Calculated properties

Na₄Mn₃ZrSe₈ [#166]; r2SCAN with spin–orbit coupling; Zr orbital moment for magnetization along the a axis -0.004 Bohr magnetons